Computed values

[r²SCAN] In2BaTe4 [P4/nbm, tetragonal]: lattice parameter a = 8.681 Å, c-axis lattice parameter = 7.191 Å, crystallographic density Dx = 5.376 g cm⁻³, mean NN distance = 2.938 Å
[r2SCAN with HSE06 band edges] sodium metathioborate (NaBS2) [R-3c, rhombohedral], S-on-B antisite (SB): number of unpaired electrons per defect of charge +1 = 0.00, number of unpaired electrons per defect of charge 0 = 1, number of unpaired electrons per defect of charge -1 = 0.00
[r2SCAN+SOC] CaNa2SbH [P4/mmm, tetragonal]: valence-band spin splitting Δv = 0.00 meV, valence-band spin-splitting coefficient α = 0.00 eV Å, spin splitting of the conduction band = 0.00 meV, conduction-band spin-splitting coefficient α = 0.00 eV Å
[r²SCAN] AgLuBa2O4 [P4/mmm, tetragonal]: enthalpy of formation = -2.69 eV/atom
[RPBE] CuBeGaSe3 [Cm], compare: mixture: volume V from the Hammer–Hansen–Nørskov functional (RPBE) = 21.43 Å3/atom, formation energy computed using the RPBE functional = -0.511 eV/atom
[r²SCAN] Y2ON [C2/c, monoclinic]: C46 = -1.1 GPa
[r²SCAN] AlLu3O6 [R-3, rhombohedral], (21-31) surface plane: surface IP = 5.41 eV
[r²SCAN] Lu2Mo3O12 [Pbcn]: mh* along c = 28 m_e
[r²SCAN] sodium ferrate(IV) (Na4FeO4) [P-1, triclinic]: site-averaged Fe spin moment (incl. induced contributions) = 4 μ_B
[r2SCAN+D3] NbIr [P4/mmm]: enthalpy of formation = -0.59 eV/atom
[r2SCAN with HSE06 band edges] MgGeP2 [I-42d], Co on Mg's site: ZPL energy for hole capture by the -1 charge state = 1.41 eV, dFC (hole capture, initial charge state -1) = 0.20 eV, mean phonon energy Eph for capture of a hole by the -1 charge state = 28 meV, Huang–Rhys factor (lower bound) for hole capture in the -1 charge state = 7.3, classical barrier for nonradiative hole capture in charge state -1 = 1.81 eV, vertical emission energy for radiative hole capture by the -1 state = 1.21 eV
[r²SCAN] Mg3PtAl3Si2 [P-62m]: real part of the dielectric constant at a wavelength of 633 nm = 13, absorptive part ε2 of the complex permittivity for 633 nm light = 34